Crystal & Symmetry & Theory & Remark & Result \\
\hline
GeSi5 & P3m1 & Tersoff (force field) & - & unit cell volume (6 atoms) 122.6 Å³; volume per atom 20.44 Å³ \\
sillimanite (Al2SiO5) & Pnma & r2SCAN & - & unit cell volume (Z = 4) 331.7 Å³; volume per atom 10.37 Å³ \\
Pt2GeSi & Pmn21 & SevenNet-l3i5 (machine-learned potential) & - & unit cell volume 129.6 Å³; number of atoms in the cell 8; volume per atom 16.21 Å³ \\
tetragonal CoIn2Sn & P42/mnm & r2SCAN & - & unit cell volume 339.8 Å³; number of formula units Z 4; volume per atom 21.24 Å³ \\
orthorhombic CoMnSc & Imma & PBEsol & not the ground state & unit cell volume 158.3 Å³; number of formula units Z 4 \\
monoclinic ReS4Sn & P2/m & rev-vdW-DF2 & - & unit cell volume (6 atoms) 120.4 Å³ \\
trigonal Ge3N6W & P3m1 & r2SCAN & - & unit cell volume 354.3 Å³; number of formula units Z 3 \\
SbAsO4 & P21/m & PBE+D3(BJ) & - & unit cell volume 179.3 Å³; number of atoms in the cell 12 \\
cubic CaSe4Zn3 & P-43m & LDA & - & unit cell volume (8 atoms) 198.8 Å³; volume per atom 24.85 Å³ \\
orthorhombic BaO6PdPt2 & Cmmm & GAM & - & unit cell volume (Z = 2) 273.4 Å³ \\
orthorhombic BaLaSi2 & Cmcm & r2SCAN & - & unit cell volume (Z = 4) 467.9 Å³ \\
hexagonal lead(IV) sulfide (PbS2) & P63mc & vdW-DF-C09 & doubtful: it relaxed to a cell whose proportions differ from the given one's by over 8% & unit cell volume 138.4 Å³; number of formula units Z 2; volume per atom 23.07 Å³ \\
monoclinic C7H4BrNS & P21 & r²SCAN+D3(BJ)-ATM & - & unit cell volume 354.6 Å³; number of atoms in the cell 28; volume per atom 12.66 Å³ \\
Yb4Mg3H14 & P-62m & r2SCAN & - & unit cell volume 217.3 Å³; number of atoms in the cell 21 \\
rock-salt indium arsenide & Fm-3m & LDA & - & unit cell volume 179.4 Å³; number of atoms in the cell 8; volume per atom 22.43 Å³ \\
cubic Cu2HgZr & Fm-3m & PBEsol & - & unit cell volume (16 atoms) 251.2 Å³; volume per atom 15.70 Å³ \\